DFT results

When rhombohedral Pt$_{3}$B$_{2}$ (R$\bar{3}$c) is calculated with PET-OMAD-S (machine-learned potential), the lowest optical phonon at the zone centre (negative if imaginary) is 82.43 cm⁻¹.